Formula & Space group & System & Method & Remark & Result \\
\hline
IrCo$_5$ & C2/m, #12 & - & DFT (r2SCAN) & - & cohesive energy per atom 5.12 eV atom⁻¹; N(E$_F$) 0.86 per eV per atom; bare linear specific-heat coefficient γ$_b$ 12.18 mJ/(mol K²); density 11.51 g/cm^3; E$_{form}$ (SOC) 0.009 eV atom⁻¹ \\
AgMn$_3$C$_4$O$_{12}$ & R32, #155 & - & r²SCAN+U & - & hull distance 14 meV per atom; N(E$_F$) 0.27 per eV per atom; bare linear specific-heat coefficient γ$_b$ 13.0 mJ/(mol K²); density 3.94 g/cm^3 \\
Y3In3ZrTe8 & R-3m & - & r²SCAN+rVV10 & - & phonon contribution to the entropy (T = 50 K) 134 J/(mol K); phonon contribution to the entropy (T = 100 K) 318 J/(mol K); phonon contribution to the entropy (T = 200 K) 552 J/(mol K); phonon contribution to the entropy (T = 298 K) 696 J/(mol K); phonon contribution to the entropy (T = 600 K) 956 J/(mol K); phonon contribution to the entropy (T = 1000 K) 1146 J/(mol K) \\
MnSc$_6$As$_2$ & P$\bar{6}$2m, #189 & (10$\bar{1}$0) facet, film thickness 12.5 Å & PBEsol+DMFT & - & Sommerfeld coefficient 18.018 mJ/(mol K²) \\
Ag$_3$Ni$_2$Zr & P6/mmm, #191 & - & PBEsol+DMFT & - & Sommerfeld coefficient 9.708 mJ/(mol K²) \\
MgHgS2 & R3m & - & DFT (r2SCAN) & - & heat capacity at 50 K and constant volume 30.4 J/(mol K); heat capacity at 100 K and constant volume 54.8 J/(mol K); heat capacity at 200 K and constant volume 82.0 J/(mol K); heat capacity at 298 K and constant volume 90.8 J/(mol K); heat capacity at 600 K and constant volume 97.6 J/(mol K); heat capacity at 1000 K and constant volume 98.8 J/(mol K) \\
Ir$_2$MoMg & P4/mmm, #123 & - & PBEsol+DMFT & - & Sommerfeld coefficient 5.596 mJ/(mol K²) \\
MoCs$_2$BrCl$_5$ & I4mm, #107 & - & r²SCAN+U+rVV10 & - & heat capacity at 50 K and constant volume 101.7 J/(mol K); heat capacity at 100 K and constant volume 161.1 J/(mol K); heat capacity at 200 K and constant volume 201.6 J/(mol K); heat capacity at 298 K and constant volume 213.3 J/(mol K); heat capacity at 600 K and constant volume 221.4 J/(mol K); heat capacity at 1000 K and constant volume 223.2 J/(mol K) \\
SnPt$_{15}$Mn$_4$ & P4/mmm, #123 & - & DFT (r2SCAN) & - & hull distance 6 meV per atom; cohesive energy per atom 5.55 eV atom⁻¹; N(E$_F$) 0.69 per eV per atom; bare linear specific-heat coefficient γ$_b$ 32.4 mJ/(mol K²); density 17.8 g/cm^3; E$_{form}$ (SOC) -0.459 eV atom⁻¹ \\
ordered Mg$_{0.25}$Zn$_{0.75}$Se & P$\bar{4}$3m, #215 & - & DFT (r2SCAN) & - & phonon contribution to the entropy (T = 50 K) 9.0 J/(mol K); phonon contribution to the entropy (T = 100 K) 25.6 J/(mol K); phonon contribution to the entropy (T = 200 K) 52.4 J/(mol K); phonon contribution to the entropy (T = 298 K) 70.4 J/(mol K); phonon contribution to the entropy (T = 600 K) 104.2 J/(mol K); phonon contribution to the entropy (T = 1000 K) 129.4 J/(mol K) \\
a-Hf$_{0.6}$Y$_{0.22}$Al$_{0.18}$O$_x$N$_y$ (N/(N+O) = 0.2) & - & - & r²SCAN+rVV10 & a learned potential made the glass & vibrational entropy S$_{vib}$ at 300 K 2.37 k_B per atom; zero-point vibrational energy (ZPVE) 69.5 meV per atom \\
VSi & P213 & - & PBEsol+DMFT & - & Sommerfeld coefficient 2.758 mJ/(mol K²) \\
Ti$_3$SiC & Pnma, #62 & - & DFT (r2SCAN) & - & hull distance 0.0 meV per atom; cohesive energy per atom 6.14 eV atom⁻¹; N(E$_F$) 0.54 per eV per atom; bare linear specific-heat coefficient γ$_b$ 6.35 mJ/(mol K²); density 4.54 g/cm^3 \\
Pt$_2$Hf & Cmcm, #63 & - & DFT (r2SCAN) & - & hull distance 62 meV per atom; cohesive energy per atom 7.02 eV atom⁻¹; N(E$_F$) 0.56 per eV per atom; bare linear specific-heat coefficient γ$_b$ 3.96 mJ/(mol K²); density 18.32 g/cm^3; E$_{form}$ (SOC) -1.090 eV atom⁻¹ \\
In$_3$Zr$_2$Sc & Cmmm, #65 & - & DFT (r2SCAN) & - & hull distance 4 meV per atom; cohesive energy per atom 4.24 eV atom⁻¹; N(E$_F$) 0.52 per eV per atom; bare linear specific-heat coefficient γ$_b$ 7.38 mJ/(mol K²); density 7.17 g/cm^3 \\
Pb$_3$P$_4$ & P$\bar{4}$3m, #215 & - & DFT (r2SCAN) & - & softest optical mode frequency at q = 0 (negative if unstable) 51.01 cm⁻¹; average linear CTE at 300 K 4.496 ppm/K; heat-capacity-weighted average of the mode Grüneisen parameters at 300 K 0.338; C$_p$(300 K) 163.17 J/(mol K); entropy at 298.15 K 263.76 J/(mol K) \\
FeBiLi$_4$Te$_2$O$_{12}$ & P1, #1 & - & harmonic phonons (r²SCAN, with PBEsol+U's Born charges) & - & r2SCAN phonon entropy S$_{ph}$(298 K) 344 J/(mol K); harmonic phonon specific heat C$_{ph}$ at 298 K using the r2SCAN functional 372 J/(mol K); r2SCAN wavenumber of the highest optical mode at Γ excluding the non-analytical term 745 cm⁻¹; frequency of the most unstable phonon mode from r2SCAN (negative, or 0 if all modes are stable) 0 cm⁻¹; r2SCAN-calculated lowest optical vibrational frequency at Γ (minus sign for imaginary modes) 91 cm⁻¹; mean vibrational frequency from the r²SCAN functional 380 cm⁻¹ \\
AlZnCu$_6$Sr$_2$ & C2/m, #12 & - & DFT (r2SCAN) & - & hull distance 73 meV per atom; cohesive energy per atom 3.30 eV atom⁻¹; N(E$_F$) 0.39 per eV per atom; bare linear specific-heat coefficient γ$_b$ 9.3 mJ/(mol K²); density 5.66 g/cm^3 \\
Pt$_2$Ir & P$\bar{3}$m1, #164 & - & PET-MAD corrected by r²SCAN, by thermodynamic integration & - & T$_m$ (DFT-corrected potential) 1219 K; ΔH$_{fus}$ (DFT-corrected potential) 55.8 kJ/mol; volume change on fusion from a machine-learning potential with DFT corrections 5.5 % \\
InRuSr$_2$N & P4/mmm, #123 & - & DFT (r2SCAN) & - & hull distance 105 meV per atom; cohesive energy per atom 3.88 eV atom⁻¹; N(E$_F$) 0.37 per eV per atom; bare linear specific-heat coefficient γ$_b$ 4.40 mJ/(mol K²); density 5.87 g/cm^3 \\
GaPd$_3$Sr$_4$ & Pmm2, #25 & - & DFT (r2SCAN) & - & hull distance 33 meV per atom; cohesive energy per atom 3.37 eV atom⁻¹; N(E$_F$) 0.38 per eV per atom; bare linear specific-heat coefficient γ$_b$ 7.28 mJ/(mol K²); density 5.38 g/cm^3 \\
Cu$_2$BaSb$_2$ & I4/mmm, #139 & - & DFT (r2SCAN) & - & hull distance 36 meV per atom; cohesive energy per atom 3.50 eV atom⁻¹; N(E$_F$) 0.35 per eV per atom; bare linear specific-heat coefficient γ$_b$ 4.10 mJ/(mol K²); density 6.96 g/cm^3; E$_{form}$ (SOC) -0.513 eV atom⁻¹ \\
SnFeY & P4/nmm, #129 & fixed YFeGe cell & PBEsol+DMFT & - & Sommerfeld coefficient 13.413 mJ/(mol K²) \\
CuNi$_2$Co & I4/mmm, #139 & (100) facet, film thickness 3.5 Å & PBEsol+DMFT & - & Sommerfeld coefficient 88.16 mJ/(mol K²) \\
amorphous 77.8SiO$_{2}$–7.2La$_{2}$O$_{3}$–11.1ZrO$_{2}$–3.9P$_{2}$O$_{5}$ (mol%) & - & - & r²SCAN+rVV10 & a learned potential made the glass & vibrational entropy S$_{vib}$ at 300 K 1.95 k_B per atom; zero-point vibrational energy (ZPVE) 95.2 meV per atom \\
Pt$_3$RhV$_2$ & Pmm2, #25 & - & DFT (r2SCAN) & - & hull distance 34 meV per atom; cohesive energy per atom 5.85 eV atom⁻¹; N(E$_F$) 0.68 per eV per atom; bare linear specific-heat coefficient γ$_b$ 9.66 mJ/(mol K²); density 15.33 g/cm^3; E$_{form}$ (SOC) -0.536 eV atom⁻¹ \\
GeOsSe & Pmn21 & temperature: 300 & self-consistent phonons (a learned potential corrected by r²SCAN+rVV10, on DFT's structure as the potential relaxed it when warm) & - & S$_{vib}$ (300 K, SCPH, r2SCAN-corrected MLIP) 89.1 J/(mol K); dynamical stabilization temperature (SCPH, r2SCAN-corrected potential) 0.0 K; degree of anharmonicity σ at 300 K from SCPH with a machine-learned potential corrected to r2SCAN, neglecting zero-point vibrations 0.15 \\
Bi$_2$GaAu$_2$ & C2/m, #12 & - & DFT (r2SCAN) & - & hull distance 86 meV per atom; cohesive energy per atom 2.86 eV atom⁻¹; N(E$_F$) 0.40 per eV per atom; bare linear specific-heat coefficient γ$_b$ 4.70 mJ/(mol K²); density 12.36 g/cm^3; E$_{form}$ (SOC) 0.000 eV atom⁻¹ \\
CuRu$_2$P$_4$O$_{14}$ & P$\bar{1}$, #2 & - & DFT (r2SCAN) & - & hull distance 18 meV per atom; cohesive energy per atom 5.16 eV atom⁻¹; N(E$_F$) 0.18 per eV per atom; bare linear specific-heat coefficient γ$_b$ 8.8 mJ/(mol K²); density 4.02 g/cm^3 \\
Sn$_3$V$_2$S$_3$Se$_7$ & P3m1, #156 & - & PBEsol+DMFT & - & Sommerfeld coefficient 115.52 mJ/(mol K²) \\
BaSiS$_3$ & C2/c, #15 & - & r²SCAN+rVV10 & - & phonon contribution to the entropy (T = 50 K) 21.5 J/(mol K); phonon contribution to the entropy (T = 100 K) 58.0 J/(mol K); phonon contribution to the entropy (T = 200 K) 115.0 J/(mol K); phonon contribution to the entropy (T = 298 K) 156.0 J/(mol K); phonon contribution to the entropy (T = 600 K) 236.5 J/(mol K); phonon contribution to the entropy (T = 1000 K) 298.5 J/(mol K) \\
V$_4$Ti$_2$O$_9$ & P$\bar{3}$c1, #165 & - & r²SCAN+U & - & heat capacity at 50 K and constant volume 16 J/(mol K); heat capacity at 100 K and constant volume 81 J/(mol K); heat capacity at 200 K and constant volume 212 J/(mol K); heat capacity at 298 K and constant volume 280 J/(mol K); heat capacity at 600 K and constant volume 346 J/(mol K); heat capacity at 1000 K and constant volume 363 J/(mol K) \\